Within r2SCAN, Nb1 Ni2 Zn3 (No. 123) is found to have a C11 of 201 GPa, a C12 of 145 GPa, a C13 of 156 GPa, a C33 of 172 GPa, a C44 of 126 GPa and a C66 of 88.0 GPa.

B4 Mo1 Ta2 Ti3 (No. 38) was studied in r2SCAN, where its C11 equals 436 GPa, its C12 equals 136 GPa, its C13 equals 132 GPa, its C22 equals 472 GPa, its C23 equals 131 GPa and its C33 equals 427 GPa.

Within r2SCAN, N2 Te1 Zr2 (No. 194) is found to have a C11 of 231 GPa, a C12 of 121 GPa, a C13 of 85.0 GPa, a C33 of 223 GPa and a C44 of 73.6 GPa.

Sb16 Se3 (No. 166) was studied in r2SCAN+rVV10, where its C11 equals 96.4 GPa, its C12 equals 32.2 GPa, its C13 equals 26.8 GPa, its C33 equals 39.8 GPa, its C44 equals 36.4 GPa and its C14 equals 18.6 GPa.

B3 W1 Y1 (No. 11) was studied in r2SCAN, where its C46 equals 5.9 GPa.

Ba8 Ir1 Zn2 (No. 12) was studied in r2SCAN+rVV10, where its C46 equals -0.3 GPa.

Within r2SCAN, Er3 Ge13 Os4 (No. 223) is found to have a C11 of 241 GPa, a C12 of 74.0 GPa and a C44 of 65.4 GPa.

Bi2 Mg6 Sn1 (No. 71) was studied in r2SCAN+rVV10 (remark: elastically unstable), where its C11 equals 52.0 GPa, its C12 equals 33.0 GPa, its C13 equals 20.0 GPa, its C22 equals 61.4 GPa, its C23 equals 26.8 GPa and its C33 equals 65.4 GPa.

germanium monosulfide (No. 11) was studied in r2SCAN+rVV10, where its C46 equals 0.8 GPa.

Cu1 Rh1 S4 Sn1 (No. 74) was studied in r2SCAN, where its C44 equals 54.3 GPa, its C55 equals 56.9 GPa and its C66 equals 38.8 GPa.

Within r2SCAN+U, Fe9 O24 Ti7 (No. 1) is found to have a C24 of -8.4 GPa, a C25 of -3.5 GPa, a C26 of 13.5 GPa, a C34 of -24.6 GPa, a C35 of 8.3 GPa and a C36 of 2.5 GPa.

CrMn3Ga2C2 (P3m1) was studied in r2SCAN, where its C11 equals 247 GPa, its C12 equals 61.2 GPa, its C13 equals 92.2 GPa, its C33 equals 295 GPa, its C44 equals 100 GPa and its C14 equals 4.9 GPa.

Within r2SCAN, Ni4IrZn5 (P4/mmm) is found to have a C11 of 200 GPa, a C12 of 185 GPa, a C13 of 151 GPa, a C33 of 249 GPa, a C44 of 116 GPa and a C66 of 130 GPa.

Within r2SCAN, Pd5 Se1 (No. 12) is found to have a C44 of 49.7 GPa, a C55 of 39.6 GPa, a C66 of 24.3 GPa, a C15 of 23.2 GPa, a C25 of -0.9 GPa and a C35 of -26.6 GPa.

Be1 S2 Zn1 (No. 156) was studied in r2SCAN, where its C11 equals 145 GPa, its C12 equals 56.2 GPa, its C13 equals 43.6 GPa, its C33 equals 195 GPa, its C44 equals 39.8 GPa and its C14 equals 3.1 GPa.

Within r2SCAN, Cr2 P3 (No. 12) is found to have a C46 of -14.9 GPa.

Within r2SCAN+rVV10, Ag1 Bi1 In2 (No. 160) is found to have a C11 of 72.3 GPa, a C12 of 47.7 GPa, a C13 of 43.6 GPa, a C33 of 68.0 GPa, a C44 of 15.1 GPa and a C14 of -5.4 GPa.

Within r2SCAN+rVV10, Bi1 Se3 Sr1 (No. 12) is found to have a C11 of 46.3 GPa, a C12 of 20.0 GPa, a C13 of 17.7 GPa, a C22 of 100 GPa, a C23 of 26.0 GPa and a C33 of 49.5 GPa.

In3 Mg13 (No. 38) was studied in r2SCAN, where its C11 equals 63.4 GPa, its C12 equals 29.3 GPa, its C13 equals 35.4 GPa, its C22 equals 70.1 GPa, its C23 equals 24.4 GPa and its C33 equals 66.8 GPa.

AsS (P212121) was studied in r2SCAN+rVV10, where its C44 equals 6.1 GPa, its C55 equals 5.0 GPa and its C66 equals 3.9 GPa.

Within r2SCAN, B4 Mn1 Nb1 Ta1 (No. 44) is found to have a C44 of 207 GPa, a C55 of 200 GPa and a C66 of 251 GPa.

Within r2SCAN+rVV10, C5H16NO5P (No. 2) is found to have a C24 of 2.1 GPa, a C25 of 0.2 GPa, a C26 of -5.8 GPa, a C34 of 2.5 GPa, a C35 of 0.8 GPa and a C36 of -1.6 GPa.

Within r2SCAN, CoSc7Cl12 (R-3) is found to have a C11 of 56.6 GPa, a C12 of 15.6 GPa, a C13 of 13.3 GPa, a C33 of 61.6 GPa, a C44 of 19.2 GPa and a C14 of 4.9 GPa.

Within r2SCAN, O10 S3 Sr1 (No. 14) is found to have a C44 of 18.9 GPa, a C55 of 14.5 GPa, a C66 of 8.8 GPa, a C15 of -4.9 GPa, a C25 of -0.6 GPa and a C35 of -1.1 GPa.